a-(Al0.59La0.41)2O3 / r²SCAN+rVV10 (remark: a learned potential made the glass) / harmonic heat capacity (100 K): 0.191 J/(g K) / harmonic heat capacity (150 K): 0.287 J/(g K) / harmonic heat capacity (200 K): 0.363 J/(g K) / harmonic heat capacity (250 K): 0.422 J/(g K) / harmonic heat capacity (300 K): 0.467 J/(g K) / harmonic heat capacity (400 K): 0.527 J/(g K)
a-Si-Zr-B-O (cation ratio Si:Zr:B = 56:23:21) / r²SCAN+rVV10 (remark: a learned potential made the glass) / harmonic heat capacity (500 K): 0.824 J/(g K) / harmonic heat capacity (600 K): 0.876 J/(g K)
a-Si13.2Al9.8Sr9.8Zr9.8O32.2N25.3 / r²SCAN+rVV10 (remark: a learned potential made the glass) / harmonic heat capacity (100 K): 0.203 J/(g K) / harmonic heat capacity (150 K): 0.310 J/(g K) / harmonic heat capacity (200 K): 0.398 J/(g K) / harmonic heat capacity (250 K): 0.469 J/(g K) / harmonic heat capacity (300 K): 0.524 J/(g K) / harmonic heat capacity (400 K): 0.602 J/(g K)
amorphous germanium-arsenic-tellurium (15 at.% Ge, 22 at.% As and 63 at.% Te) / r²SCAN+rVV10 (remark: a learned potential made the glass) / harmonic heat capacity (100 K): 0.181 J/(g K) / harmonic heat capacity (150 K): 0.205 J/(g K) / harmonic heat capacity (200 K): 0.216 J/(g K) / harmonic heat capacity (250 K): 0.221 J/(g K) / harmonic heat capacity (300 K): 0.224 J/(g K) / harmonic heat capacity (400 K): 0.227 J/(g K)